{"formula": "trigonal Nb₂CN", "sg": "P3m1, #156", "xc": "PBEsol", "unit cell volume [Å³]": 53.35, "number of atoms in the cell": 4}
{"formula": "tetragonal Rb₂(OH)₂·H₂O", "sg": "P4₂cm, #101", "xc": "r2SCAN+rVV10", "unit-cell volume [Å³]": 291.8, "number of formula units Z": 2, "volume per atom [Å³]": 16.21}
{"formula": "zinc-blende InSb", "sg": "F-43m", "xc": "r2SCAN+rVV10", "unit cell volume [Å³]": 278.2, "number of formula units Z": 4}
{"formula": "rhombohedral V₃Mo₃Au₂", "sg": "R32, #155", "xc": "r2SCAN", "volume of the unit cell (hexagonal axes, Z = 3) [Å³]": 364.3, "volume per atom [Å³]": 15.18}
{"formula": "hexagonal LiMgP", "sg": "P6₃mc, #186", "xc": "r2SCAN", "unit cell volume (6 atoms) [Å³]": 108.0, "volume per atom [Å³]": 18.00}
{"formula": "CsBaBr3", "sg": "R-3c", "xc": "r2SCAN+rVV10", "conventional cell volume (hexagonal axes, Z = 6) [Å³]": 1349}
{"formula": "cubic Ni₃Pd", "sg": "Fm3̄m, #225", "xc": "SevenNet-l3i5 (machine-learned potential)", "cell volume (Z = 4) [Å³]": 192.0, "volume per atom [Å³]": 12.00}
{"formula": "monoclinic In₂Al₂P₂SbAs", "sg": "Pm, #6", "xc": "PBE", "unit cell volume [Å³]": 215.5, "number of formula units Z": 1}
{"formula": "monoclinic Nb₂Se₂S", "sg": "P2₁/m, #11", "xc": "r2SCAN", "unit-cell volume [Å³]": 196.4, "number of formula units Z": 2}
{"formula": "monoclinic Cs₄Bi₂O₅", "sg": "P2₁/m, #11", "xc": "r2SCAN+rVV10", "volume of the unit cell (22 atoms) [Å³]": 579.5}
{"formula": "LiBiO2(OH)2", "sg": "C2/m", "xc": "r2SCAN+D4", "cell volume V [Å³]": 166.1, "number of atoms in the cell": 16}
{"formula": "orthorhombic GaAl₂N₃", "sg": "C222, #21", "xc": "PBEsol", "unit cell volume (24 atoms) [Å³]": 258.4}
{"formula": "rhombohedral CdSe", "sg": "R3̄m, #166", "xc": "r2SCAN+D3(BJ)", "unit cell volume (hexagonal axes) [Å³]": 367.0, "number of atoms in the cell": 12}
{"formula": "orthorhombic SnGeSi₂O₈", "sg": "Immm, #71", "xc": "LDA", "cell volume V [Å³]": 220.2, "number of formula units Z": 2}
{"formula": "tetragonal Hf₃ZrCN₃", "sg": "I4mm, #107", "xc": "PBEsol", "volume of the conventional unit cell (16 atoms) [Å³]": 187.6}
{"formula": "SbTe2", "sg": "C2/m", "xc": "rev-vdW-DF2", "conventional cell volume [Å³]": 808.3, "number of atoms in the cell": 24, "volume per atom [Å³]": 33.68}
{"formula": "Ag5AlS4", "sg": "P212121", "xc": "r2SCAN+rVV10", "unit cell volume [Å³]": 795.2, "number of atoms in the cell": 40}
{"formula": "rhombohedral AgAl", "sg": "R3̄m, #166", "xc": "SevenNet-0 (machine-learned potential)", "cell volume V (hexagonal axes, Z = 3) [Å³]": 101.7, "volume per atom [Å³]": 16.96}
{"formula": "Fe4Co", "sg": "I4/m", "xc": "MEAM (force field)", "cell volume V [Å³]": 116.6, "number of atoms in the cell": 10}
{"formula": "monoclinic AuSb₂S₂", "sg": "P2₁/m, #11", "xc": "r2SCAN+rVV10", "cell volume V (10 atoms) [Å³]": 260.5}
{"formula": "hexagonal Y₂HfZrZn₁₂", "sg": "P6̄m2, #187", "xc": "r2SCAN", "unit cell volume [Å³]": 270.8, "number of formula units Z": 1}
{"formula": "orthorhombic Ge₇Si", "sg": "Amm2, #38", "xc": "PW91", "unit cell volume (16 atoms) [Å³]": 377.7}
{"formula": "tetragonal BeZnSn₂As₄", "sg": "I4̄, #82", "xc": "r2SCAN", "unit cell volume [Å³]": 379.5, "number of formula units Z": 2}
{"formula": "Ca2Ni3PdSb4", "sg": "P-4m2", "xc": "r2SCAN", "unit cell volume (Z = 1) [Å³]": 203.7}